F6 Fe1 Li1 Mg1 (#163)
functional: PBE+U
cell volume V (Z = 2): 197.5 Å³
volume per atom: 10.97 Å³

Ir1 Si1 Ti1 (#189)
functional: MACE-MPA-0 (machine-learned potential)
unit-cell volume (9 atoms): 130.9 Å³

Al4 Fe3 Ni1 (#10)
functional: DFT (r2SCAN)
conventional cell volume (8 atoms): 98.32 Å³

Ba2 Ge2 Sr1 (#6)
functional: DFT (r2SCAN)
unit cell volume (Z = 14): 2455 Å³
volume per atom: 35.07 Å³

Sb1 Sc1 Se1 Te2 (#12)
functional: HSE06+D3
volume of the unit cell (20 atoms): 601.6 Å³
volume per atom: 30.08 Å³

P3 S1 Zr2 (#129)
functional: r2SCAN+rVV10
unit cell volume (Z = 2): 201.8 Å³
volume per atom: 16.82 Å³

Li2 Pd1 Pt1 (#58)
functional: r2SCAN+rVV10
volume of the unit cell (Z = 2): 107.6 Å³
volume per atom: 13.45 Å³

Co2HCl3 (P6322)
functional: r2SCAN+U
volume of the conventional unit cell: 334.8 Å³
number of atoms in the cell: 12

Ac5 O12 W2 (#1)
functional: r2SCAN+U
conventional cell volume: 323.0 Å³
number of formula units Z: 1
volume per atom: 17.00 Å³

thallium niobate (#99)
functional: DFT (PBEsol)
remark: doubtful: it relaxed to a cell whose proportions differ from the given one's by over 8%
unit-cell volume: 78.25 Å³
number of atoms in the cell: 5

cubic cesium tin bromide (#221)
functional: DFT (PBEsol)
cell volume V: 191.3 Å³
number of atoms in the cell: 5

Ir2 La3 O1 (#15)
functional: DFT (r2SCAN)
cell volume (Z = 4): 570.7 Å³

Mo2 Zn1 (#164)
functional: DFT (PBEsol)
volume of the conventional unit cell (3 atoms): 44.41 Å³

Mo2 W1 (#69)
functional: PET-OMAD-S (machine-learned potential)
volume of the unit cell: 185.6 Å³
number of formula units Z: 4

I2 O6 Zn1 (#4)
functional: DFT (r2SCAN)
unit cell volume: 265.1 Å³
number of formula units Z: 2
volume per atom: 14.73 Å³

S3 Se1 Sn2 Sr2 (#8)
functional: PET-OMAD-S (machine-learned potential)
unit cell volume: 421.4 Å³
number of formula units Z: 2